{"formula": "BiY3O6", "sg": "R-3, #148", "xc": "r²SCANh", "magnetic moment [μB per formula unit]": 0.00}
{"formula": "InTi4N3", "sg": "P63/mmc", "xc": "DFT-r2SCAN", "total magnetic moment per formula unit [μ_B]": 0.00}
{"formula": "Ru2Sc3Y", "sg": "P4/mmm, #123", "xc": "DFT-r2SCAN", "magnetic moment per formula unit [μB]": 0.2}
{"formula": "Mo2Cu2KCl9", "sg": "R32, #155", "xc": "DFT-r2SCAN", "total spin moment [μB per formula unit]": 0.00}